Compound  Symmetry  Case  Method  Remark  Result
Ag2HgGeS4  I-42m, No. 121  germanium on the mercury site, optimal growth conditions for forming the defect  r2SCAN with HSE06 band edges  further charges may be stable  formation energy (charge +2, Fermi level at VBM) -0.33 eV; formation energy (charge +1, Fermi level at VBM) 0.33 eV; formation energy (charge 0, Fermi level at VBM) 0.84 eV
cubic double perovskite Ba2ScTaO6  -  nitrogen-for-oxygen substitution, optimal growth conditions for forming the defect  r2SCAN with HSE06 band edges  -  formation energy (charge +1, Fermi level at VBM) 0.52 eV; formation energy (charge 0, Fermi level at VBM) 1.96 eV; formation energy (charge -1, Fermi level at VBM) 3.80 eV
Ba3V2O8  R-3m  C on O's site, site 6c at 0 0 0.33, in the growth that favours it most  r2SCAN with HSE06 band edges  -  formation energy (charge +3, Fermi level at VBM) -4.96 eV; formation energy (charge +1, Fermi level at VBM) 0.36 eV; formation energy (charge 0, Fermi level at VBM) 3.87 eV; formation energy (charge -1, Fermi level at VBM) 7.36 eV; formation energy (charge -2, Fermi level at VBM) 11.30 eV
Cs2Ni3S4  P63/mmc, No. 194  cesium monovacancy, optimal growth conditions for forming the defect  r2SCAN+rVV10 with HSE06 band edges  -  formation energy (charge +1, Fermi level at VBM) 0.11 eV; formation energy (charge 0, Fermi level at VBM) 0.75 eV; formation energy (charge -1, Fermi level at VBM) 1.64 eV
Ba2LaSbO6  R-3, No. 148  manganese-for-antimony substitution, optimal growth conditions for forming the defect  r2SCAN with HSE06 band edges  -  formation energy (charge -2, Fermi level at VBM) 6.92 eV; formation energy (charge -3, Fermi level at VBM) 11.51 eV
InGaAlSb3  Imm2, No. 44  magnesium-for-aluminum substitution, optimal growth conditions for forming the defect  r2SCAN+rVV10 with HSE06 band edges  -  formation energy (charge 0, Fermi level at VBM) 0.71 eV; formation energy (charge -1, Fermi level at VBM) 0.73 eV
BeZnSi2P4  I-4  Zn vacancy, in the growth that favours it most  r2SCAN with HSE06 band edges  further charges may be stable  formation energy (charge +2, Fermi level at VBM) 1.94 eV; formation energy (charge +1, Fermi level at VBM) 2.70 eV; formation energy (charge 0, Fermi level at VBM) 2.91 eV; formation energy (charge -2, Fermi level at VBM) 4.13 eV
Mg3TeSe2  Cc, No. 9  vanadium-for-magnesium substitution, 4a site (0.03, 0.41, 0.02), most favorable growth conditions for the defect  r2SCAN+rVV10 with HSE06 band edges  -  formation energy (charge +3, Fermi level at VBM) 0.40 eV; formation energy (charge +2, Fermi level at VBM) -0.21 eV; formation energy (charge +1, Fermi level at VBM) -0.35 eV; formation energy (charge 0, Fermi level at VBM) 1.20 eV; formation energy (charge -1, Fermi level at VBM) 4.39 eV; formation energy (charge -2, Fermi level at VBM) 8.45 eV
SrMoO4  P21/c  N on O's site, site 4e at 0.34 0.6 0.01, in the growth that favours it most  r2SCAN with HSE06 band edges  further charges may be stable  formation energy (charge +3, Fermi level at VBM) -3.11 eV; formation energy (charge +2, Fermi level at VBM) -1.36 eV; formation energy (charge +1, Fermi level at VBM) 0.48 eV; formation energy (charge 0, Fermi level at VBM) 2.75 eV; formation energy (charge -1, Fermi level at VBM) 5.34 eV
SbO2F  Cc  interstitial Sb, in equilibrium with the phases into which the crystal would decompose  r2SCAN with HSE06 band edges  further charges may be stable  formation energy (charge +5, Fermi level at VBM) -4.99 eV; formation energy (charge +4, Fermi level at VBM) -3.92 eV; formation energy (charge +3, Fermi level at VBM) -2.83 eV; formation energy (charge +2, Fermi level at VBM) 0.30 eV; formation energy (charge +1, Fermi level at VBM) 2.64 eV
Bi3TaO7  P-1, No. 2  tin-for-bismuth substitution, 2i site at (0.27, 0.54, 0.87), under the growth conditions most favorable for the defect  r2SCAN with HSE06 band edges  -  formation energy (charge 0, Fermi level at VBM) 2.18 eV; formation energy (charge -1, Fermi level at VBM) 3.30 eV
Si2ON2  Cmc21, No. 36  tantalum-for-silicon substitution, optimal growth conditions for forming the defect  r2SCAN with HSE06 band edges  -  formation energy (charge 0, Fermi level at VBM) 3.14 eV; formation energy (charge -2, Fermi level at VBM) 13.87 eV; formation energy (charge -3, Fermi level at VBM) 20.19 eV
Al3O3N  R-3m  N on O's site, in the growth that favours it most  r2SCAN with HSE06 band edges  -  formation energy (charge +3, Fermi level at VBM) 1.14 eV; formation energy (charge -1, Fermi level at VBM) 3.79 eV
Mg3Nb2O8  Cmce, No. 64  samarium-for-magnesium substitution, Wyckoff site 8e at 0.25, 0.13, 0.25, growth conditions giving the lowest defect formation energy  r2SCAN with HSE06 band edges  further charges may be stable  formation energy (charge +1, Fermi level at VBM) -1.77 eV; formation energy (charge 0, Fermi level at VBM) 3.04 eV
Ta2Pd3Se8  Pbam, No. 55  molybdenum-for-tantalum substitution, optimal growth conditions for forming the defect  r2SCAN with HSE06 band edges  further charges may be stable  formation energy (charge +1, Fermi level at VBM) -0.17 eV; formation energy (charge 0, Fermi level at VBM) 0.63 eV
SrCu2GeSe4  Ama2, No. 40  strontium on the copper site, optimal growth conditions for forming the defect  r2SCAN with HSE06 band edges  further charges may be stable  formation energy (charge +1, Fermi level at VBM) 0.83 eV; formation energy (charge -1, Fermi level at VBM) 4.02 eV
Li2CN2  I4/mmm, No. 139  calcium-for-lithium substitution, optimal growth conditions for forming the defect  r2SCAN with HSE06 band edges  -  formation energy (charge +1, Fermi level at VBM) -1.30 eV; formation energy (charge 0, Fermi level at VBM) 2.76 eV; formation energy (charge -1, Fermi level at VBM) 7.10 eV
CuAlBr4  P-42c, No. 112  aluminum monovacancy, atomic chemical potentials pinned by the products of host decomposition  r2SCAN+rVV10 with HSE06 band edges  -  formation energy (charge -3, Fermi level at VBM) 10.03 eV
Ba2CaAl2As4  C2/m, No. 12  barium monovacancy, optimal growth conditions for forming the defect  r2SCAN+rVV10 with HSE06 band edges  -  formation energy (charge 0, Fermi level at VBM) 1.83 eV; formation energy (charge -1, Fermi level at VBM) 1.86 eV; formation energy (charge -2, Fermi level at VBM) 2.00 eV
BaCu2O2  I41/amd, No. 141  potassium-for-barium substitution, optimal growth conditions for forming the defect  r2SCAN with HSE06 band edges  -  formation energy (charge 0, Fermi level at VBM) 0.72 eV; formation energy (charge -1, Fermi level at VBM) 0.79 eV
Ag10Si4O13  P-1, No. 2  carbon-for-oxygen substitution, chemical potentials from equilibrium with the compound's decomposition products, position 2i, (x, y, z) = (0.18, 0.12, 0.22)  r2SCAN with HSE06 band edges  -  formation energy (charge -2, Fermi level at VBM) 12.50 eV
cubic BaF2  Fm-3m, No. 225  potassium-for-barium substitution, optimal growth conditions for forming the defect  r2SCAN with HSE06 band edges  further charges may be stable  formation energy (charge 0, Fermi level at VBM) 0.49 eV; formation energy (charge -1, Fermi level at VBM) 2.94 eV
BaTb2S4  Pnma, No. 62  chromium-for-terbium substitution, Wyckoff 4c, x = 0.08, y = 0.25, z = 0.9, in the chemical potential limit that most favors the defect  r2SCAN+rVV10 with HSE06 band edges  further charges may be stable  formation energy (charge 0, Fermi level at VBM) 0.76 eV; formation energy (charge -1, Fermi level at VBM) 3.12 eV
Sc2TeSe2  Immm  interstitial Sc, in the growth that favours it most  r2SCAN+rVV10 with HSE06 band edges  further charges may be stable  formation energy (charge +3, Fermi level at VBM) -2.26 eV; formation energy (charge +2, Fermi level at VBM) -1.18 eV; formation energy (charge +1, Fermi level at VBM) 0.10 eV; formation energy (charge 0, Fermi level at VBM) 1.42 eV
olivine-type Ca2SiS4  -  silicon monovacancy, optimal growth conditions for forming the defect  r2SCAN with HSE06 band edges  further charges may be stable  formation energy (charge -4, Fermi level at VBM) 14.04 eV
C  Fd-3m  interstitial Na, in the growth that favours it most  r2SCAN with HSE06 band edges  further charges may be stable  formation energy (charge +1, Fermi level at VBM) 14.90 eV; formation energy (charge 0, Fermi level at VBM) 18.71 eV
CdZn3Te4  P-43m  Co on Zn's site, in the growth that favours it most  r2SCAN+rVV10 with HSE06 band edges  -  formation energy (charge +1, Fermi level at VBM) 0.95 eV; formation energy (charge 0, Fermi level at VBM) 0.43 eV; formation energy (charge -1, Fermi level at VBM) 1.80 eV; formation energy (charge -2, Fermi level at VBM) 4.79 eV
NaZnPO4  P21/c, No. 14  sodium self-interstitial, optimal growth conditions for forming the defect  r2SCAN with HSE06 band edges  further charges may be stable  formation energy (charge +1, Fermi level at VBM) -3.49 eV; formation energy (charge 0, Fermi level at VBM) 1.60 eV
Ca2TiSnSi2O10  P-1, No. 2  antimony-for-tin substitution, optimal growth conditions for forming the defect  r2SCAN with HSE06 band edges  -  formation energy (charge +1, Fermi level at VBM) -3.39 eV; formation energy (charge -1, Fermi level at VBM) 5.44 eV